Calculated properties

## Ti6CoRh (No. 139)
r2SCAN meta-GGA results
convex hull distance ΔE_hull: 51 meV per atom
cohesive energy of the solid: 5.09 eV atom⁻¹
density of states at the Fermi level: 1.00 per eV per atom
unrenormalized Sommerfeld coefficient γ_0: 18.88 mJ/(mol K²)
ρ: 6.00 g/cc

## Fe3S8 (R-3)
r2SCAN meta-GGA results
convex hull distance ΔE_hull: 77 meV per atom
cohesive energy of the solid: 3.77 eV atom⁻¹
density of states at the Fermi level: 0.12 per eV per atom
unrenormalized Sommerfeld coefficient γ_0: 3.0 mJ/(mol K²)
ρ: 4.26 g/cc